We ran r²SCAN on YbFe4Al8 [I4/mmm] and found that its volume is 14.6 Å³ per atom.
When non-crystalline Al0.78Si0.22OxNy (N/(N+O) = 0.5) is calculated with r2SCAN+rVV10 (remark: a learned potential made the glass), the electronic dielectric constant is 3.54 and the static dielectric constant is 9.35.
When a (110)-oriented surface of Tl2ZnSnS4 [I-42m] is calculated with r2SCAN+rVV10 (remark: may be polar), the surface energy is 0.75 J/m².
When Hf3CoC [Cmcm] is calculated with r²SCAN, the field gradient Vzz (Co) is -6.52 ×10²¹ V/m², the field gradient's asymmetry (Co) is 0.86, the quadrupole coupling size (Co) is 66.2 MHz, the highest NQR line (Co) is 13.1 MHz, the field gradient Vzz (C) is 0.41 ×10²¹ V/m² and the field gradient's asymmetry (C) is 0.10.